{"formula": "LuPdGe", "sg": "Imm2, no. 44", "xc": "DFT-r2SCAN", "E above hull [meV/atom]": 0.0, "cohesive energy E_c [eV per atom]": 5.10, "density of states at the Fermi energy [per eV per atom]": 0.33, "γ_band [mJ/(mol K²)]": 2.34, "theoretical density [g/cc]": 10.6}
{"formula": "Sc3Zr2In3", "sg": "Immm", "xc": "DFT-r2SCAN", "E above hull [meV/atom]": 21, "cohesive energy E_c [eV per atom]": 4.26, "density of states at the Fermi energy [per eV per atom]": 0.65, "γ_band [mJ/(mol K²)]": 12.16, "theoretical density [g/cc]": 6.09}
{"formula": "Mg4AuGa3", "sg": "P4/mmm, no. 123", "xc": "DFT-r2SCAN", "E above hull [meV/atom]": 48, "cohesive energy E_c [eV per atom]": 2.59, "density of states at the Fermi energy [per eV per atom]": 0.29, "γ_band [mJ/(mol K²)]": 5.44, "theoretical density [g/cc]": 5.73, "formation energy E_f calculated with spin–orbit coupling (SOC) [eV per atom]": -0.247}
{"formula": "Sc3Mg2Ru", "sg": "P4/mmm, no. 123", "xc": "DFT-r2SCAN", "E above hull [meV/atom]": 0.0, "cohesive energy E_c [eV per atom]": 3.93, "density of states at the Fermi energy [per eV per atom]": 0.40, "γ_band [mJ/(mol K²)]": 5.70, "theoretical density [g/cc]": 3.71}
{"formula": "Sr5C4S", "sg": "Cm, no. 8", "xc": "r2SCAN+rVV10", "E above hull [meV/atom]": 73, "cohesive energy E_c [eV per atom]": 4.92, "density of states at the Fermi energy [per eV per atom]": 0.28, "γ_band [mJ/(mol K²)]": 6.5, "theoretical density [g/cc]": 3.11}
{"formula": "Ca3Au4", "sg": "R-3, no. 148", "xc": "DFT-r2SCAN", "E above hull [meV/atom]": 2, "cohesive energy E_c [eV per atom]": 3.67, "density of states at the Fermi energy [per eV per atom]": 0.37, "γ_band [mJ/(mol K²)]": 6.16, "theoretical density [g/cc]": 9.29, "formation energy E_f calculated with spin–orbit coupling (SOC) [eV per atom]": -0.813}
{"formula": "Y4PdAl", "sg": "F-43m, no. 216", "xc": "DFT-r2SCAN", "E above hull [meV/atom]": 0.0, "cohesive energy E_c [eV per atom]": 4.52, "density of states at the Fermi energy [per eV per atom]": 0.95, "γ_band [mJ/(mol K²)]": 13.38, "theoretical density [g/cc]": 5.14}
{"formula": "Y5RhZn4", "sg": "P4/mmm, no. 123", "xc": "DFT-r2SCAN", "E above hull [meV/atom]": 11, "cohesive energy E_c [eV per atom]": 3.68, "density of states at the Fermi energy [per eV per atom]": 0.76, "γ_band [mJ/(mol K²)]": 18.0, "theoretical density [g/cc]": 6.09}
{"formula": "Ni3Cu", "sg": "I4/mmm, no. 139", "xc": "DFT-r2SCAN", "E above hull [meV/atom]": 41, "cohesive energy E_c [eV per atom]": 4.42, "density of states at the Fermi energy [per eV per atom]": 0.84, "γ_band [mJ/(mol K²)]": 7.88, "theoretical density [g/cc]": 9.29}
{"formula": "Mg6AgSn", "sg": "P4/mmm", "xc": "DFT-r2SCAN", "E above hull [meV/atom]": 66, "cohesive energy E_c [eV per atom]": 2.15, "density of states at the Fermi energy [per eV per atom]": 0.34, "γ_band [mJ/(mol K²)]": 6.32, "theoretical density [g/cc]": 3.67, "formation energy E_f calculated with spin–orbit coupling (SOC) [eV per atom]": -0.101}
{"formula": "NiAuZn2", "sg": "I4/mmm, no. 139", "xc": "DFT-r2SCAN", "E above hull [meV/atom]": 36, "cohesive energy E_c [eV per atom]": 2.96, "density of states at the Fermi energy [per eV per atom]": 0.32, "γ_band [mJ/(mol K²)]": 3.04, "theoretical density [g/cc]": 11.83, "formation energy E_f calculated with spin–orbit coupling (SOC) [eV per atom]": -0.222}
{"formula": "TiFe2Rh", "sg": "F-43m", "xc": "DFT-r2SCAN", "E above hull [meV/atom]": 62, "cohesive energy E_c [eV per atom]": 5.21, "density of states at the Fermi energy [per eV per atom]": 0.35, "γ_band [mJ/(mol K²)]": 3.32, "theoretical density [g/cc]": 8.24}